Sc2AlGa in Amm2 was studied in HSE06 (remark: doubtful: the cell and its end members may not have kept one structure), where its mixing enthalpy with respect to Cmcm ScGa and Cmcm ScAl equals 13.59 meV atom⁻¹.